First-principles data

double perovskite La2CuIrO6 in P-1
functional: r2SCAN meta-GGA
E above hull: 22 meV per atom
cohesive energy per atom: 5.89 eV per atom
N(E_F): 0.19 per eV per atom
band-structure Sommerfeld coefficient γ_band: 4.5 mJ/(mol K²)
D_calc: 8.32 g/cm3
formation enthalpy with spin-orbit coupling: -2.309 eV per atom

Ag2SiS3 in P21/c, element: Ag
functional: r2SCAN, harmonic, at constant volume
molar heat capacity at constant volume at 298 K (harmonic, r²SCAN): 132.6 J/(mol K)

Fe1 Pt2 V1 in Pmmn
functional: r2SCAN meta-GGA
E above hull: 0.0 meV per atom
cohesive energy per atom: 5.72 eV per atom
N(E_F): 0.45 per eV per atom
band-structure Sommerfeld coefficient γ_band: 4.24 mJ/(mol K²)
D_calc: 14.68 g/cm3
formation enthalpy with spin-orbit coupling: -0.539 eV per atom

Cu5 Rh6 Sb1 in Cmmm
functional: r2SCAN meta-GGA
E above hull: 80 meV per atom
cohesive energy per atom: 4.58 eV per atom
N(E_F): 1.04 per eV per atom
band-structure Sommerfeld coefficient γ_band: 29.5 mJ/(mol K²)
D_calc: 10.94 g/cm3
formation enthalpy with spin-orbit coupling: -0.024 eV per atom

Hf3 Mn2 Pd1 in P4/mmm
functional: r2SCAN meta-GGA
E above hull: 90 meV per atom
cohesive energy per atom: 5.20 eV per atom
N(E_F): 0.29 per eV per atom
band-structure Sommerfeld coefficient γ_band: 4.14 mJ/(mol K²)
D_calc: 12.73 g/cm3
formation enthalpy with spin-orbit coupling: -0.271 eV per atom

CsCl-type LaIn in Pm-3m
functional: r2SCAN meta-GGA
mean linear expansion coefficient α at 300 K: 12.86 ×10⁻⁶ K⁻¹
Grüneisen parameter at 300 K: 1.481
constant-pressure heat capacity at 300 K: 50.68 J/(mol K)
standard entropy at 298.15 K: 100.56 J/(mol K)

IrPd4Pt15 in P4/mmm
functional: r2SCAN meta-GGA
E above hull: 16 meV per atom
cohesive energy per atom: 5.44 eV per atom
N(E_F): 1.64 per eV per atom
band-structure Sommerfeld coefficient γ_band: 77.4 mJ/(mol K²)
D_calc: 19.44 g/cm3
formation enthalpy with spin-orbit coupling: -0.013 eV per atom

rhombohedral vanadium sesquioxide (V2O3)
functional: PBEsol+DMFT
Sommerfeld constant: 45.340 mJ/(mol K²)

ordered Mg0.2Cd0.8Se in I-4m2
functional: PET-OMAD-S (machine-learned potential)
min. optical phonon freq. at Γ (imag. as negative): 33.00 cm^-1
mean linear expansion coefficient α at 300 K: 2.719 ×10⁻⁶ K⁻¹
Grüneisen parameter at 300 K: 0.283
constant-pressure heat capacity at 300 K: 47.80 J/(mol K)
standard entropy at 298.15 K: 84.90 J/(mol K)

PuPt2Si2 in P4/nmm
functional: r2SCAN meta-GGA
E above hull: 0.0 meV per atom
cohesive energy per atom: 5.84 eV per atom
N(E_F): 0.80 per eV per atom
band-structure Sommerfeld coefficient γ_band: 9.45 mJ/(mol K²)
D_calc: 13.11 g/cm3
formation enthalpy with spin-orbit coupling: -1.035 eV per atom

TaNb2Si6 in P1
functional: PBEsol+DMFT
Sommerfeld constant: 8.271 mJ/(mol K²)

Au2 Ga1 Sn8 in C2/m
functional: r2SCAN meta-GGA
E above hull: 126 meV per atom
cohesive energy per atom: 3.20 eV per atom
N(E_F): 0.40 per eV per atom
band-structure Sommerfeld coefficient γ_band: 10.2 mJ/(mol K²)
D_calc: 8.16 g/cm3
formation enthalpy with spin-orbit coupling: 0.052 eV per atom

Bi1 Co1 S1 in Pmn21
functional: PBEsol+DMFT
Sommerfeld constant: 3.183 mJ/(mol K²)

Cu1 Ru3 Ti4 in Pmmm
functional: r2SCAN meta-GGA
E above hull: 43 meV per atom
cohesive energy per atom: 5.81 eV per atom
N(E_F): 0.62 per eV per atom
band-structure Sommerfeld coefficient γ_band: 11.68 mJ/(mol K²)
D_calc: 8.06 g/cm3

Cl5 Pr1 Rb2 in Pnma
functional: r2SCAN+rVV10
phonon entropy S_ph(50 K): 52.0 J/(mol K)
phonon entropy S_ph(100 K): 133.6 J/(mol K)
phonon entropy S_ph(200 K): 250.4 J/(mol K)
phonon entropy S_ph(298 K): 325.6 J/(mol K)
phonon entropy S_ph(600 K): 461.6 J/(mol K)
phonon entropy S_ph(1000 K): 563.2 J/(mol K)

ordered Hf0.5Ti0.5Mo7 in Cmmm
functional: r2SCAN meta-GGA
E above hull: 31 meV per atom
cohesive energy per atom: 5.67 eV per atom
N(E_F): 0.49 per eV per atom
band-structure Sommerfeld coefficient γ_band: 9.20 mJ/(mol K²)
D_calc: 10.25 g/cm3
formation enthalpy with spin-orbit coupling: -0.050 eV per atom